Calculations on TaPt3 in P4/mmm with GGA-PBEsol yield a cell volume of 61.98 Å³ and a number of atoms in the cell of 4.
With GGA-PBEsol, we obtain for SiGeO4 in Cmmm, orthorhombic a cell volume (12 atoms) of 103.5 Å³.
With PET-MAD-S 1.6 (machine-learned potential), we obtain for MoTaN2 in Pmm2, orthorhombic a cell volume of 41.74 Å³, a number of formula units Z of 1 and a volume per atom of 10.43 Å³.
Calculations on AlYMg in P-62m, hexagonal with r²SCAN yield a cell volume (Z = 3) of 213.5 Å³.
With GGA-PBEsol, we obtain for In2SrBa2As4 in C2/m, monoclinic a cell volume of 525.3 Å³, a number of atoms in the cell of 18 and a volume per atom of 29.18 Å³.
With r²SCAN, we obtain for Sc3Hf6Co2Ni6 in P-31m a cell volume of 280.0 Å³, a number of formula units Z of 1 and a volume per atom of 16.47 Å³.
Calculations on ZnAg2SiS2Se2 in Fmm2, orthorhombic with MACE-MPA-0 (machine-learned potential) yield a cell volume of 746.3 Å³ and a number of atoms in the cell of 32.
Calculations on K2Te in Fm-3m, cubic with GGA-PBE yield a cell volume of 559.4 Å³, a number of formula units Z of 4 and a volume per atom of 46.62 Å³.
Calculations on SnAs2O7 in P21/c, monoclinic with LDA yield a cell volume (Z = 4) of 511.3 Å³ and a volume per atom of 12.78 Å³.
Calculations on Al3AgTi2 in R-3m, rhombohedral with HSE06 yield a cell volume (hexagonal axes) of 292.8 Å³ and a number of formula units Z of 3.
Calculations on Sb2S3 in Ama2, orthorhombic with r2SCAN+rVV10 yield a cell volume of 551.8 Å³, a number of atoms in the cell of 20 and a volume per atom of 27.59 Å³.
With LDA, we obtain for Mo3TiCN3 in P3m1, trigonal a cell volume (8 atoms) of 77.14 Å³.
Calculations on In3Ta3O6(BO3)2 in P31m with r²SCAN yield a cell volume (Z = 1) of 269.0 Å³.
Calculations on Ti6C3P in P21/m, monoclinic with r²SCAN yield a cell volume (20 atoms) of 248.8 Å³.
With AM05, we obtain for La6C2BiSb in Fm-3m, cubic a cell volume of 1084 Å³, a number of formula units Z of 4 and a volume per atom of 27.09 Å³.
With r²SCAN, we obtain for InCuNa2F8 in P-1, triclinic a cell volume of 152.6 Å³ and a number of formula units Z of 1.
Calculations on TaMoSe3Te in P3m1 with rev-vdW-DF2 yield a cell volume of 134.9 Å³, a number of atoms in the cell of 6 and a volume per atom of 22.49 Å³.
Calculations on Zr5C2N3 in R-3m with SCAN yield a cell volume (hexagonal axes, Z = 3) of 373.4 Å³ and a volume per atom of 12.45 Å³.
Calculations on BeHg3TeS3 in R3m with HSE06 yield a cell volume (hexagonal axes) of 592.4 Å³ and a number of atoms in the cell of 24.
Calculations on AuAgRhSc in Pmmm, orthorhombic with PET-MAD-S 1.6 (machine-learned potential) yield a cell volume of 66.48 Å³, a number of atoms in the cell of 4 and a volume per atom of 16.62 Å³.
With Stillinger-Weber (force field), we obtain for Hg2Cd5S6Se in Imm2, orthorhombic a cell volume of 709.0 Å³ and a number of atoms in the cell of 28.
With MACE-MPA-0 (machine-learned potential), we obtain for Sn4NiAuPd2 in P-3m1, trigonal a cell volume (8 atoms) of 165.1 Å³ and a volume per atom of 20.64 Å³.
Calculations on IrSm2LiO6 in P21/c, monoclinic with r²SCAN yield a cell volume (20 atoms) of 234.8 Å³.
Calculations on V4InAlC2 in P-6m2 with r²SCAN yield a cell volume (8 atoms) of 100.5 Å³.
Calculations on Al2CuAgO4 in P-6m2, hexagonal with MACE-MPA-0 (machine-learned potential) yield a cell volume of 87.38 Å³ and a number of atoms in the cell of 8.
With r²SCAN, we obtain for Mo2NdTlO8 in P4/nnc, tetragonal a cell volume (24 atoms) of 379.2 Å³ and a volume per atom of 15.80 Å³.
With LDA, we obtain for SnSe2 in P63/mmc, hexagonal a cell volume (6 atoms) of 141.6 Å³.
Calculations on Al2Ga3As4Sb in Cm, monoclinic with PET-OMat-S (machine-learned potential) yield a cell volume of 497.2 Å³ and a number of formula units Z of 2.
With PET-OMAD-S+D3(BJ) (machine-learned potential), we obtain for ZrSe2 in P-3m1 a cell volume of 67.72 Å³ and a number of atoms in the cell of 3.
With r2SCAN+U, we obtain for RuFeO4 in P21/c, monoclinic a cell volume (Z = 2) of 126.4 Å³ and a volume per atom of 10.53 Å³.
Calculations on HfZn3PN5 in P21/c, monoclinic with r2SCAN+rVV10 yield a cell volume of 448.8 Å³ and a number of formula units Z of 4.
Calculations on Ti2TaCN2 in Pmmn with r²SCAN yield a cell volume (12 atoms) of 121.0 Å³.